Calculated properties

| compound | space group | functional | result |
|---|---|---|---|
| MgGeTe2 | R-3m | r2SCAN+rVV10 | energy above the ground-state hull 80 meV atom⁻¹; cohesive energy E_c 3.19 eV/atom; density 5.52 g/cc; DFT+SOC formation energy -0.461 eV/atom |
| C20H12ClFO2S | P-1 | r2SCAN+rVV10 | energy above the ground-state hull 268 meV atom⁻¹; cohesive energy E_c 5.32 eV/atom; density 1.60 g/cc |